DFT results

At the DFT (r2SCAN) level, TiCoPo (F-43m) shows a volume of the conventional unit cell (Z = 4) of 224.8 Å³.
At the DFT (LDA) level, Cs2ThF6 (P-62m) shows a unit-cell volume of 161.0 Å³ and a number of atoms in the cell of 9.
At the DFT (PBEsol) level, RhCo6Pt (P-6m2) shows a conventional cell volume (Z = 1) of 91.85 Å³.
According to DFT (r2SCAN), Mg2CdS3 (Fdd2) has a unit-cell volume of 2258 Å³ and a number of atoms in the cell of 96.
At the DFT (r2SCAN) level, LiZn4N3 (R-3m) shows a unit cell volume (hexagonal axes) of 290.4 Å³ and a number of formula units Z of 3.
At the r²SCAN+SOC level, TiV5W2 (I4/mmm) shows a cell volume V (16 atoms) of 228.4 Å³ and a volume per atom of 14.28 Å³.
According to DFT (r2SCAN), manganese disulphide (MnS2) (P21/c) has a unit cell volume of 162.5 Å³ and a number of atoms in the cell of 12.
According to DFT (PBEsol), Mg2Pt3Si (R-3m) has a conventional cell volume (hexagonal axes) of 287.0 Å³, a number of atoms in the cell of 18 and a volume per atom of 15.94 Å³.